Calculated properties

Q: What does r²SCAN give for LaAlMoO6 (space group P312, no. 149)?
A: The electric field gradient (EFG) Vzz at lanthanum nuclei is -6.52 ×10²¹ V/m², the asymmetry parameter of the electric field gradient at La is 0.00, the absolute value of the nuclear quadrupole coupling constant of lanthanum is 32.5 MHz, the highest zero-field quadrupole resonance frequency of the La nuclei is 6.96 MHz, the electric field gradient (EFG) Vzz at aluminum nuclei is -0.34 ×10²¹ V/m² and the asymmetry parameter of the electric field gradient at Al is 0.00.

Q: What does r2SCAN+rVV10 give for C26H26Br2CuN6O2S2 (space group P-1, no. 2)?
A: The mh* (4° from b) is 2.8 m_0 and the mh* (13° from a*) is 11 m_0.

Task: estimate the r2SCAN+rVV10 result for CsLi2SeBr (space group I4mm, no. 107).
Answer: electron effective mass mn* (density of states) 0.60 m_0, effective density of states for electrons at T = 300 K 1.2e+19 per cm³, CB1–CB2 separation 0.52 eV, effective hole mass 3.3 m_0, effective hole mass for density of states calculations 13 m_0 and effective density of states in the valence band at 300 K 1.1e+21 per cm³

Q: What does r²SCAN give for MgAu4Al2 (space group P63/mmc, no. 194)?
A: The CIE L* is 91, the colour parameter a* is -1, the b* is 1 and the CIELAB chroma C* is 1.

Task: estimate the r2SCAN+rVV10 result for C2H8NNaO6P2 (space group P-1, no. 2).
Answer: absolute value of the nuclear quadrupole coupling constant of nitrogen 1.49 MHz and highest zero-field quadrupole resonance frequency of the N nuclei 1.18 MHz

Task: estimate the r2SCAN+rVV10 result for CaIn2Te4 (space group I422, no. 97) (300 K).
Answer: median phonon group velocity (heat-carrying modes, minimum-κ direction) 1.1 km s⁻¹ and median relaxation time of heat-carrying phonons along the lowest-κ direction 4.5 ps

Q: What does r²SCAN give for Nb5Sb4 (space group I4/m)?
A: The theoretical density is 8.18 g cm⁻³, the formation energy with respect to competing phases is -24 meV/atom, the crystal binding energy relative to isolated atoms is 5.07 eV atom⁻¹ and the density of states at the Fermi level is 0.46 per eV per atom.
As measured, it has a density of 8.17 g/cm³.

Q: What does r2SCAN+U give for YMn2O6 (space group P-31m, no. 162)?
A: The bulk elastic modulus is 166 GPa.